{"formula": "scheelite-type KTcO₄", "xc": "r²SCAN", "bulk modulus [GPa]": 25}